{"formula": "tetragonal Ca-Mg-Zn-Al compound Ca2MgZn4Al3", "sg": "P-4m2", "xc": "DFT (r2SCAN)", "cell volume V [Å³]": 200.5, "number of formula units Z": 1, "volume per atom [Å³]": 20.05}
{"formula": "tetragonal Ti-Cu-Co-Al compound TiCuCoAl", "sg": "P4mm", "xc": "DFT (PBE)", "cell volume V [Å³]": 52.56, "number of atoms in the cell": 4}
{"formula": "orthorhombic HgSbP", "sg": "I212121", "xc": "DFT (r2SCAN)", "cell volume V (12 atoms) [Å³]": 323.5, "volume per atom [Å³]": 26.96}
{"formula": "tetragonal In3GaAs3Bi", "sg": "P4/mmm", "xc": "PET-OMAD-S (machine-learned potential)", "cell volume V (8 atoms) [Å³]": 190.6}